Calculated properties

crystal, symmetry, case, functional, remark, result
TiAuIn2, P4/mmm, [001] axis strained uniaxially by -3.6%, PET-OMat-S (machine-learned potential), -, lowest optical-branch frequency at the BZ center (negative for an imaginary mode) 50.86 cm⁻¹
Co4Ni3, R-3m, -, r2SCAN, -, maximum magnetic moment on an individual atom 1.96 μ_B; magnetization 1.46 T; magnitude of the spin polarization at the Fermi level 69 %; E(lowest non-FM order) − E(FM) 46 meV per magnetic atom
K2PdSb2, Cmcm, -, r2SCAN+rVV10 shifted to the HSE06 gap, -, index of refraction along a at a wavelength of 589 nm 3.11; refractive index along the b axis at 589 nm 4.08; refractive index n in the crystallographic c direction at λ = 589 nm 4.61
ZrSi2C3, Imm2, -2.4% biaxial strain in the (100) plane, HSE06, -, lattice parameter a 3.243 Å; b 9.670 Å; c-axis length 4.447 Å; crystallographic density Dx 4.369 g cm⁻³; mean nearest-neighbour distance 1.896 Å; min. Zr–1NN distance 2.129 Å
ordered Mg0.25Cd0.75S(110) slab, P-43m, "MgCdS2-terminated, with Cd2S2 beneath, from the bulk band edges", HSE06, -, conduction band minimum below the vacuum level 4.09 eV
C24H18CuN2O8, P-1, -, r2SCAN+rVV10, -, electron occupation of the 2p subshell per carbon atom 2.6; VBM-referenced center of mass of the occupied C 2p partial DOS -5.66 eV; electron occupation of the 2p subshell per oxygen atom 4.7; VBM-referenced center of mass of the occupied O 2p partial DOS -4.72 eV
La2RhGa5, Cmcm, -, r2SCAN, -, ρλ along the worst axis 49.1 ×10⁻¹⁶ Ω m²
Y3ONS2, C2/m, "manganese substitutional on yttrium, 4i site at (0.39, 0, 0.06), under the growth conditions most favorable for the defect", r2SCAN with HSE06 band edges, -, ΔEf(q = +3) with the Fermi energy at the VBM 0.39 eV; ΔEf(q = +2) with the Fermi energy at the VBM 0.38 eV; ΔEf(q = 0) with the Fermi energy at the VBM 2.26 eV; ΔEf(q = -1) with the Fermi energy at the VBM 4.05 eV
PbBi2MgO6, R3, -, r2SCAN, -, avg. Bader charge (Pb) 2.09 e; avg. Bader charge (Bi) 1.91 e; avg. Bader charge (Mg) 1.76 e; avg. Bader charge (O) -1.28 e
La3Ni2Sn4, C2/m, -, r2SCAN, -, bulk elastic modulus 71 GPa
YAl4Sn, F-43m, -, r2SCAN, -, dip position in the reflection spectrum 460 nm; reflectivity at the dip wavelength 70 %
Ti3AlC2 MAX phase, -, for T = 600 K, r2SCAN, "metallic, and in good metals electrons carry most of the heat; by r2SCAN, their part is 43 W/(m K) at 300 K; the lattice part leaves out scattering by electrons, so may be too high", phonon thermal conductivity (κph) 15 W/m·K; isotopically pure lattice thermal conductivity 16 W/m·K; κph with boundary scattering for 100 nm grains 12 W/m·K; thermal diffusivity α (lattice only) 5.1 mm²/s; CV per unit volume 3.01 MJ/(m³ K); heat-capacity-weighted anharmonic phonon linewidth as a percentage of frequency 1.1